| Crystal | Symmetry | System | Theory | Remark | Substitution energy [eV] |
|---|---|---|---|---|---|
| Sr2ZnS3 | Pnma | P_S defect (site 2 of 3), on 1 of 24 sublattice sites | SevenNet-l3i5 (machine-learned potential) | - | 2.32 |
| RhCr3S6 | R-3 | Zn substituting for Cr (site 2 of 2), 1 in 9 | r²SCAN | doubtful: it includes the strain energy of another functional's geometry | 1.89 |
| SrHgO2 | R-3m | In_Hg defect, on 1 of 7 sublattice sites | GGA-PBEsol | - | 0.25 |
| YRe4Si2 | P42/mnm | Pb_Si defect, on 1 of 8 sublattice sites | rev-vdW-DF2 | doubtful: it includes the strain energy of another functional's geometry | 4.33 |
| Sr2MgTeO6 | C2/m | Lu_Sr defect, on 1 of 6 sublattice sites | r²SCAN | - | 0.90 |
| LaAg2Al3 | P6/mmm | Zr_La defect, on 1 of 9 sublattice sites | r2SCAN+SOC | doubtful: it includes the strain energy of another functional's geometry | 1.85 |
| AuI | Fddd | Cl_I defect, on 1 of 16 sublattice sites | HSE | doubtful: it includes the strain energy of another functional's geometry | -0.12 |
| Tl3PO4 | P63 | Sb substituting for P, 1 in 4 | SevenNet-l3i5 (machine-learned potential) | - | 4.56 |
| Pd7CuP2 | Fmmm | Au substituting for Pd (12-fold site), 1 in 21 | r2SCAN+rVV10 | doubtful: it includes the strain energy of another functional's geometry | 0.04 |
| AuCoS2 | P63/mmc | Rh_Co defect, on 1 of 8 sublattice sites | mBEEF | doubtful: it includes the strain energy of another functional's geometry | 0.00 |
| CaZn2Al2 | Cmme | Tl_Al defect (5-fold site), on 1 of 12 sublattice sites | GGA-PBEsol | - | 0.31 |
| LuPtAs | P63/mmc | Al_Pt defect, on 1 of 12 sublattice sites | HSE | - | 1.33 |
| Pt2Te3 | R-3m | Sn_Pt defect (next to 6 Te), on 1 of 16 sublattice sites | PET-OMat-S (machine-learned potential) | - | 1.05 |
| Zr3Ni4Bi2Sb2 | Fmm2 | vanadium on the zirconium site (site 2 of 2), on 1 of 9 sublattice sites | PET-OMat-S (machine-learned potential) | - | 2.03 |
| HfCrAs | P31m | Fe_Cr defect, on 1 of 9 sublattice sites | GGA-PBEsol | - | -0.37 |
| Hf2TiNbSi8 | C222 | Sc substituting for Hf, 1 in 8 | r²SCAN | - | 0.44 |
| CoAg | R-3m | Mn_Co defect, on 1 of 16 sublattice sites | MACE-MPA-0 (machine-learned potential) | - | -0.59 |
| ZrNi3Ge2 | P63/mmc | Ti_Zr defect, on 1 of 6 sublattice sites | HSE | - | 1.06 |
| BaIr2In9 | P6/mmm | Zn_In defect (10-fold site), on 1 of 18 sublattice sites | r2SCAN+SOC | doubtful: it includes the strain energy of another functional's geometry | 0.29 |
| Sn3Ge2 | C2 | Sb substituting for Sn (site 1 of 6), 1 in 18 | GGA-PBEsol | - | 0.30 |
| CsHg | P-1 | Cd_Hg defect (9-fold site), on 1 of 16 sublattice sites | MACE-MPA-0 (machine-learned potential) | - | 0.40 |
| L12 VPd3 | - | Pt_Pd defect, on 1 of 24 sublattice sites | r²SCAN | doubtful: the cells may differ in a second way, such as a distortion that only some of them made, so their differences needn't come from the stated change | -0.74 |
| Ba2UZnO6 | Fm-3m | Sr substituting for Ba, 1 in 8 | PET-MAD-S 1.6 (machine-learned potential) | - | 0.34 |
| RuIr | I41/amd | Ni_Ir defect, on 1 of 16 sublattice sites | PET-OMat-S (machine-learned potential) | - | 0.45 |